Task: estimate the r²SCAN result for La2MgIr5B2 [No. 127].
Answer: bare Drude plasma energy 3.91 eV, lowest of the three principal unscreened plasma energies 3.09 eV, position of the lowest plasmon resonance 14.32 eV, absorptance averaged over the solar spectrum in the opaque limit 46 %, luminous transmittance of a 10 nm thick film 24 % and width of the hyperbolic region 0.00 eV